Calculated properties

formula	space group	method	electron-phonon coupling strength
CaBe2Ge2-type YIr₂Si₂	-	linear response in r2SCAN	0.58
Li₃Tl	No. 225	linear response in r2SCAN	0.63